Computed values

formula; space group; theory; result
Sr4YRh5Al20Si10; P4/m; r2SCAN meta-GGA; cell volume (40 atoms) 727.6 Å³
Sc2Hf2Fe5Co3; P-6m2; r2SCAN meta-GGA; "cell volume V 171.2 Å³; number of atoms in the cell 12"
CaCu3InS4; Ama2; DFT (PBEsol); cell volume V (Z = 4) 686.5 Å³
TbZnSn; P6_3/mmc; r2SCAN meta-GGA; cell volume (12 atoms) 277.3 Å³
AuBiO4; I-4; r2SCAN meta-GGA; "cell volume V (12 atoms) 191.4 Å³; volume per atom 15.95 Å³"
Pd2SnS12; P1; r²SCAN+rVV10; "unit cell volume 352.7 Å³; number of formula units Z 1"
BiTeCl; P63mc; PBE+D3(BJ); "cell volume V 193.1 Å³; number of atoms in the cell 6"
V2CoGa; Immm; r2SCAN meta-GGA; "conventional cell volume (Z = 2) 102.2 Å³; volume per atom 12.77 Å³"
HfTiSi; Ima2; r²SCAN+SOC; "unit cell volume (12 atoms) 204.3 Å³; volume per atom 17.02 Å³"
Na2FeCoAs2; P-4m2; DFT (PBE); "unit cell volume 105.8 Å³; number of formula units Z 1"
Co2Ni2Cu3; Cm; r2SCAN meta-GGA; cell volume V (14 atoms) 153.4 Å³
Pr2Hf4O11; C2; DFT (PBE); "cell volume 442.3 Å³; number of atoms in the cell 34"
LiScAl6; Fm-3m; optB88-vdW; "unit cell volume 553.5 Å³; number of formula units Z 4"
copper antimony diselenide (CuSbSe2); R3m; SevenNet-0 (machine-learned potential); "volume of the unit cell (hexagonal axes) 324.9 Å³; number of atoms in the cell 12; volume per atom 27.07 Å³"
RuCu4Zn2; R-3m; r2SCAN meta-GGA; "conventional cell volume (hexagonal axes) 258.9 Å³; number of formula units Z 3"
TiTaGe2Sb2; P4mm; r2SCAN meta-GGA; "volume of the conventional unit cell (6 atoms) 113.3 Å³; volume per atom 18.89 Å³"